DFT results

r2SCAN+rVV10 predicts that C₆H₆ClO₂PSn [P1̄] has a bulk modulus of 15 GPa.
r2SCAN+rVV10 shifted to the HSE06 gap predicts that Rb3GdI4Br2 [C2] has a refractive index at long wavelengths of 1.67, an electronic permittivity of 2.80, a refractive index at 589 nm of 1.70, a birefringence at long wavelengths of 0.017, a birefringence at 589 nm of 0.020 and a Abbe number of 33.
DFT-r2SCAN predicts that Sn-119 Moessbauer spectrometry of SnMnZnSe₄ [Imma] has a quadrupole splitting (Sn) of 0.23 mm/s, a field gradient Vzz (Sn) of -2.70 ×10²¹ V/m² and a field gradient's asymmetry (Sn) of 0.41.
r2SCAN+rVV10 and r2SCAN gives Ga₂BaSe₄ [I422] an electron Frohlich coupling of 1.17, an electron polaron binding of 26 meV, an electron polaron mass of 0.44 m_e, a hole Frohlich coupling of 2.12 and a hole polaron binding of 47 meV.
DFT-r2SCAN gives Pb₂KIO₆ [P2₁/c] a field gradient Vzz (I) of -5.34 ×10²¹ V/m², a field gradient's asymmetry (I) of 0.91, a quadrupole coupling size (I) of 88.8 MHz and a highest NQR line (I) of 23.8 MHz.
r2SCAN+U predicts that Cr₂F₇ [Imma] has a Curie Weiss temperature of -35 K.
HSE06+D3(BJ) predicts that Cu₂SbAsS₈ [C2] has a lowest optical phonon at the zone centre (negative if imaginary) of 58.45 cm⁻¹.
DFT-r2SCAN predicts that Au₃AsTe₄ [I4̄2m] (+2.25% biaxial strain parallel to (001), zero out-of-plane strain) has a lowest optical phonon at the zone centre (negative if imaginary) of 25.72 cm⁻¹.
r2SCAN+rVV10 gives Cs₂GeSe₂S [C2/m] a bulk modulus of 16 GPa.
r2SCAN+D4 predicts that AuNCO [Cmcm] (remark: doubtful) has a hole mass (harmonic mean over directions) of 0.494 m_e.
r2SCAN+rVV10 gives C₇H₆AgN₅ [P2₁/c] a formation energy of 0.1 eV/atom.
r2SCAN+rVV10 with HSE06 band edges gives HfO₂(010) (Pbca)/cubic SrO(100) a valence offset (film less substrate) of -0.626 eV and a conduction offset (film less substrate) of 0.608 eV.
DFT-r2SCAN gives Na₃MgC₂O₆Cl [Fd3̄] a rms displacement along one axis at 0 K (Na) of 0.068 Å, a rms displacement along one axis at 0 K (Mg) of 0.052 Å, a rms displacement along one axis at 0 K (C) of 0.051 Å, a rms displacement along one axis at 0 K (O) of 0.062 Å and a rms displacement along one axis at 0 K (Cl) of 0.067 Å.
DFT-r2SCAN gives Mn₂ScGeC [Cmcm] a shear modulus of 60.1 GPa, a Young's modulus of 152 GPa, a Poisson ratio of 0.26, a density of 5.77 g/cm³, a hydrostatic bulk modulus of 103 GPa and a universal anisotropy index of 0.99.
DFT-r2SCAN predicts that Cu3NbSe2S2 [Cmm2] (at 300 K) has a lattice thermal conductivity (a) of 5.4 W/(m K), a lattice thermal conductivity (b) of 5.0 W/(m K) and a lattice thermal conductivity (c) of 5.3 W/(m K).
DFT-PBEsol predicts that ordered SnS₀.₇₅Se₀.₂₅ [P4/mmm] has a formation energy of -0.4 eV/atom.
DFT-r2SCAN predicts that GaCa [Cmcm] has a states at the Fermi level of 0.44 per eV per atom.
r2SCAN+rVV10 gives V2O5 [C2/m] (at 600 K) a median speed (heat carriers along the worst direction) of 2.1 km/s and a median lifetime (heat carriers along the worst direction) of 1.0 ps.
r2SCAN+rVV10 gives SnAlInF₆ [Cm] a field gradient Vzz (In) of -5.80 ×10²¹ V/m², a field gradient's asymmetry (In) of 0.21, a quadrupole coupling size (In) of 108 MHz, a highest NQR line (In) of 18.0 MHz, a field gradient Vzz (Al) of -0.47 ×10²¹ V/m² and a field gradient's asymmetry (Al) of 0.49.
r2SCAN shifted to the HSE06 gap gives ReCa₃H₇ [P6₃/mmc] a computed onset above band gap of 0.28 eV, an onset of direct absorption at 10 per μm of 3.04 eV, a direct absorption at 589 nm of 0.00 per μm and an efficiency of an ideal solar cell 0.5 μm thick by direct absorption of 9.3 %.
DFT-HSE06 gives ordered Sn₀.₅Ge₀.₅ [Pmna] ([010] axis strained uniaxially by +1%) a volume of 29 Å³/atom.
PET-OMat-S (machine-learned potential) predicts that ordered BAl₁.₅In₁.₅Sb₂As₂ [C2] has a longitudinal speed of sound in a polycrystal of 4.437 km/s, a transverse speed of sound in a polycrystal of 2.449 km/s and an elastic Debye temperature of 274.8 K.
r2SCAN shifted to the HSE06 gap gives Na3La2US6 [C2/m] a computed onset above band gap of 0.04 eV, an onset of direct absorption at 10 per μm of 1.81 eV, a direct absorption at 589 nm of 9.9 per μm and an efficiency of an ideal solar cell 0.5 μm thick by direct absorption of 31.3 %.
DFT-r2SCAN predicts that Ga₃Au₅Ca₂ [Cmc2₁] has a states at the Fermi level of 0.35 per eV per atom.
r2SCAN + spin-orbit coupling gives AuRb₂Br₇ [I4/mmm] a valence spin splitting of 0.00 meV, a valence spin splitting coefficient α of 0.00 eV Å, a conduction spin splitting of 0.00 meV and a conduction spin splitting coefficient α of 0.00 eV Å.
DFT-r2SCAN predicts that K₆O₅PCl [F4̄3m] has a mean Bader charge (K) of 0.83 e, a mean Bader charge (P) of 3.84 e, a mean Bader charge (O) of -1.58 e and a mean Bader charge (Cl) of -0.88 e.
r2SCAN + spin-orbit coupling gives holes in ThRh2B2C [I4/mmm] (remark: The undoped crystal's own electrons and holes change the coefficient by 10 μV/K or more up to 10²¹ per cm³ at 300 K, up to 10²¹ at 600 K and up to 10²¹ at 900 K, and the second set's often at heavier doping and lower temperature too. Those values, of which some even have their sign reversed, hang on the overlap, and on giving electrons and holes the same relaxation time. r2SCAN can close a real gap) a Seebeck coefficient at 600 K (doping 1e+18 per cm³) of -1 μV/K, a Seebeck coefficient at 600 K (doping 1e+19 per cm³) of -1 μV/K, a Seebeck coefficient at 600 K (doping 1e+20 per cm³) of -1 μV/K and a Seebeck coefficient at 600 K (doping 1e+21 per cm³) of -1 μV/K.
DFT-r2SCAN predicts that IrRh₃Y₂Ge₄ [P4̄m2] has a permittivity at 633 nm (ε1) of 0.69 and a permittivity at 633 nm (ε2) of 16.
DFT-r2SCAN gives Sc₂Y₂CSb₂ [I4/mmm] a mean Bader basin volume (Y) of 17.4 Å³, a mean Bader basin volume (Sc) of 11.2 Å³, a mean Bader basin volume (C) of 17.3 Å³ and a mean Bader basin volume (Sb) of 41.8 Å³.
r2SCAN+U predicts that NiZnP₄O₁₂ [C2/c] (at a temperature of 300 K) has an isochoric heat capacity of 2.26 MJ/(m³ K).
DFT-r2SCAN predicts that Mo₄AmK₅O₁₆ [P2/m] has a formation energy of -2.4 eV/atom.
DFT-PBEsol predicts that the (112̄0) face of hcp gold (4.3 Å thick) (remark: doubtful) has a work function of 5.3 eV. When Au (Fm-3m) is measured, the work function is 5.22 eV.